First-principles data

K2ThS3 in C2/m, monoclinic by DFT-HSE06 => calculated minimum direct energy gap 3.96 eV
GdPSeS3 in P2_1/m, monoclinic by r²SCAN+rVV10 shifted to the HSE06 gap => refractive index in the long-wavelength limit 2.42, ion-clamped dielectric constant 5.84, refractive index n (λ = 589 nm) 2.55, zero-frequency electronic birefringence Δn(0) 0.133, birefringence at a wavelength of 589 nm 0.165, lowest photon energy with direct absorption coefficient α_dir ≥ 1 μm⁻¹ 3.10 eV
Na2Mg2NiGa4Al18Ti2O41 in R3m, rhombohedral by DFT-r2SCAN => E_f -3.00 eV/atom
Ti3Nb3Ge2Si in P-62m, (10-10) surface, 11.8 Å film by HSE12s => E_vac − EF 4.03 eV
Ti3Pd in Pm-3n, cubic by SCAN => mean density of states in a window of roughly ±0.4 eV centred on EF 1.248 states/eV per atom
CsNH2SO3 (cesium sulfamate) in P2_1/c, monoclinic, (100) face, terminated by O over Cs, from the bulk band edges by DFT-HSE06 => VBM depth below vacuum 7.33 eV
Sr2YMn2GaO7 in Ima2, orthorhombic by r²SCAN+U => hull distance 43 meV/atom, density 5.06 g/cm^3
K2LiLuBi2 in Ibam by r²SCAN+rVV10 => hull distance 9 meV/atom, cohesion energy 2.91 eV/atom, density 5.39 g/cm^3, E_form (SOC) -0.705 eV/atom
Y2IrGe2 in P4/mbm, tetragonal by DFT-r2SCAN => interband ε2 at 3 eV 16, interband ε2 at 5 eV 9.9
Y12Ni6Pb in Im-3, (211) surface, ending in Y over half a plane of Y and Ni by DFT-r2SCAN => E_vac − EF 3.05 eV
KH2Br in Pmmn, orthorhombic by r²SCAN+rVV10 => hull distance 38 meV/atom, cohesion energy 2.72 eV/atom, density 2.21 g/cm^3
LiMn2Al(110) surface in F-43m, cubic by DFT-r2SCAN => E_vac − EF 4.20 eV